Computed values

At the r2SCAN+rVV10 level, C<sub>8</sub>H<sub>14</sub>Cl<sub>4</sub>CuN<sub>4</sub>S<sub>2</sub> (space group P-1, No. 2) shows a magnetic moment of 1.00 μB per formula unit.